Simulation summary

Task: estimate the vdW-DF3-opt2 result for Rb₂CdF₂Cl₂ (space group I4/mmm).
Answer: lowest optical-branch frequency at the BZ center (negative for an imaginary mode) 54.72 1/cm

Task: estimate the r²SCAN+rVV10 with HSE06 band edges result for hexagonal MoS₂(0001) on a Ge(111) substrate.
Answer: VBO (MoS₂ relative to Ge) -0.451 eV and CBO (MoS₂ relative to Ge) 0.325 eV

Task: estimate the r²SCAN+rVV10 result for CsNbOBr₄ (space group C2).
Answer: Nb–O nearest-neighbor distance 1.75 Å, Nb–Br nearest-neighbor distance 2.54 Å and Cs–Br nearest-neighbor distance 3.53 Å

Task: estimate the r2SCAN result for scheelite-type KRuO₄ (remark: without LO-TO splitting).
Answer: highest optical phonon frequency at Γ 906 1/cm

Q: What does r2SCAN give for tetragonal Heusler Rh₂CoSb?
A: The bare conduction-electron plasma energy E_p is 5.26 eV, the minimum Drude plasma frequency over polarization directions is 4.37 eV, the ħω of the lowest plasmon is 22.27 eV, the absorptance averaged over the solar spectrum in the opaque limit is 43 %, the VLT (10 nm film) is 17 % and the hyperbolic window width is 0.00 eV.

Q: What does r2SCAN give for UAs₂(001) (space group P4/nmm) (outermost layer As, subsurface U)?
A: The isotropic part of the surface stress tensor (positive for tension) is 2.5 N/m.

Q: What does r2SCAN give for SrIrZnSn₂ (space group P4/nmm)?
A: The electric field gradient V_zz at Sr is 4.53 ×10²¹ V/m², the electric field gradient asymmetry η at the strontium nucleus is 0.00, the absolute value of eQV_zz/h at the strontium nucleus is 33.4 MHz, the highest zero-field quadrupole resonance frequency of the Sr nuclei is 5.56 MHz, the electric field gradient V_zz at Zn is -2.77 ×10²¹ V/m² and the electric field gradient asymmetry η at the zinc nucleus is 0.00.

Q: What does r²SCAN with HSE06's shift give for amorphous Si38Al37Ca25 oxide (remark: a learned potential made the glass)?
A: The theoretical E_Tauc is 6.178 eV and the index of refraction at 633 nm is 1.603.

Task: estimate the r2SCAN result for CdGeAsP(001) (space group I2₁2₁2₁) (outermost layer half a plane of As, subsurface CdGe, from the bulk band edges).
Answer: surface ionisation energy 5.21 eV

Q: What does r²SCAN+rVV10 give for Cd₄AlPTe₄ (space group P2₁)?
A: The formation energy per atom is -0.53 eV per atom.

Task: estimate the PET-OMat-S (machine-learned potential) result for CuAgGa2Se2Te2 (space group P1) (on the lattice of CuAgAl2Se2Te2).
Answer: lowest optical-branch frequency at the BZ center (negative for an imaginary mode) 38.96 1/cm

Q: What does GFN1-xTB (tight binding) give for a neutral germanium-on-carbon antisite (GeC) in ordered Sn₀.₅Si₂Ge₁.₅C (space group Cm) (supercell size: 30 atoms)?
A: The mean density of states in a window of roughly ±0.4 eV centred on E_F is 0.247 states/eV per atom.